We ran r2SCAN on MgPdCu (Ama2, No. 40) and found that its net magnetic moment μ is 0.00 Bohr magnetons per atom.
We ran r2SCAN+U on Cu2Mn3Ti(PO4)6 (P1, No. 1) and found that its net magnetic moment μ is 0.14 Bohr magnetons per atom.
We ran r2SCAN on GdMoB4 (Pbam, No. 55) and found that its net magnetic moment μ is 1.17 Bohr magnetons per atom.
When Ag2MgF5 (Pbcn, No. 60) is calculated with r2SCAN, the net magnetic moment μ is 0.12 Bohr magnetons per atom.
When CsMgNiCl6 (C2, No. 5) is calculated with r2SCAN+U+rVV10, the net magnetic moment μ is 0.00 Bohr magnetons per atom.
We ran r2SCAN+rVV10 on MnRhSb6 (C2/m, No. 12) and found that its net magnetic moment μ is 0.00 Bohr magnetons per atom.
When WMo2Cr (P4mm) is calculated with r2SCAN, the net magnetic moment μ is 0.04 Bohr magnetons per atom.
When delafossite AgFeO2 (R-3m, No. 166) is calculated with r2SCAN+U, the net magnetic moment μ is 0.00 Bohr magnetons per atom.
When Hf2CoNi6(001) surface (C2/m, No. 12) (17.8 Å thin film) is calculated with HISS, the net magnetic moment μ is 0.42 Bohr magnetons per atom.
When La5NiGe2 (Pbam, No. 55) is calculated with r2SCAN, the net magnetic moment μ is 0.00 Bohr magnetons per atom.
When LaYGe2 (Amm2, No. 38) is calculated with r2SCAN, the net magnetic moment μ is 0.06 Bohr magnetons per atom.
When Ca6PbO8 (Fm-3m, No. 225) is calculated with r2SCAN, the net magnetic moment μ is 0.00 Bohr magnetons per atom.
When Li2Rh2C (P4/mmm, No. 123) is calculated with r2SCAN+rVV10, the net magnetic moment μ is 0.00 Bohr magnetons per atom.
We ran r2SCAN on GaAl2P3 (Cc, No. 9) and found that its net magnetic moment μ is 0.00 Bohr magnetons per atom.
We ran HSE06 on ZnGeN2 (Pmc21, No. 26) and found that its net magnetic moment μ is 0.00 Bohr magnetons per atom.
We ran r2SCAN+rVV10 on HgTh6Te5 (P4/mmm, No. 123) and found that its net magnetic moment μ is 0.00 Bohr magnetons per atom.
When Co3PtAl4 (P4/mmm) is calculated with r2SCAN, the net magnetic moment μ is 0.00 Bohr magnetons per atom.
When NbMo2Se4Te2 (P-6m2, No. 187) (ε_[11-20] = +0.8%, uniaxial) is calculated with HSE06+D3(BJ), the net magnetic moment μ is 0.09 Bohr magnetons per atom.
We ran r2SCANh on higher manganese silicide Mn15Si26 (remark: in its own antiferromagnetic order) and found that its net magnetic moment μ is 0.00 Bohr magnetons per atom.
When BaCdIO6 (P312, No. 149) is calculated with r2SCAN, the net magnetic moment μ is 0.11 Bohr magnetons per atom.
We ran PBEsol on TaIrCo4 (F-43m) (+1.5% biaxial strain in the (001) plane) and found that its net magnetic moment μ is 0.89 Bohr magnetons per atom.
We ran r2SCAN on AlAmTeO6 (P-31c, No. 163) and found that its net magnetic moment μ is 0.67 Bohr magnetons per atom.
We ran r2SCAN on Ti4FeIr3 (I4/mmm, No. 139) and found that its net magnetic moment μ is 0.00 Bohr magnetons per atom.
We ran r2SCAN+rVV10 on YPSe3 (P-1, No. 2) and found that its net magnetic moment μ is 0.00 Bohr magnetons per atom.
We ran r2SCAN on defect chalcopyrite ZnGa2S4 and found that its net magnetic moment μ is 0.00 Bohr magnetons per atom.
We ran r2SCAN on LaCo2BP (I4mm, No. 107) and found that its net magnetic moment μ is 0.00 Bohr magnetons per atom.
When TaCoNiCu (Pmmm, No. 47) (fixed TaRuNiCu cell) is calculated with r2SCAN, the net magnetic moment μ is 0.00 Bohr magnetons per atom.
We ran r2SCAN on BP3O6N2 (C2, No. 5) and found that its net magnetic moment μ is 0.00 Bohr magnetons per atom.
When PbMnTeO6 (P312, No. 149) is calculated with r2SCAN+U, the net magnetic moment μ is 0.00 Bohr magnetons per atom.
When La4CoGe (C2/c, No. 15) is calculated with r2SCAN, the net magnetic moment μ is 0.13 Bohr magnetons per atom.
When YCrF6 (R-3, No. 148) ((0001) in-plane biaxial strain of -3%) is calculated with WC, the net magnetic moment μ is 0.38 Bohr magnetons per atom.
We ran PBEsol+SOC on Ce2AgAuSi2 (P3m1) and found that its net magnetic moment μ is 0.30 Bohr magnetons per atom.